DFT results

crystal & symmetry & case & functional & electron work function [eV] \\
\hline
Y2Ge3 & Immm & (010) surface & r²SCAN & 4.18 \\
Hf$_{5}$Si$_{3}$(10$\bar{1}$1) & P6$_{3}$/mcm & terminated by a half-occupied layer of Hf over Si & r²SCAN & 3.63 \\